Computed values

[r2SCAN+rVV10] bilayer NiPS3: normal stiffness = 58.2 GPa/nm, interfacial shear stiffness = 14.1 GPa/nm, z_min(upper-layer nuclei) − z_max(lower-layer nuclei) = 3.30 angstrom
[r2SCAN+rVV10] bilayer NbS2Br2 (remark: this method failed a lab check: normal stiffness): normal stiffness = 42.5 GPa/nm